Calculated properties

PtSSe on HfNI
functional: r2SCAN+rVV10
binding energy: 14.95 meV/Å²
spacing: 3.658 Å
interface dipole: 0.143 eV

Fe3Te (P4/nmm, no. 129)
functional: r2SCAN
volume: 18.5 Å³/atom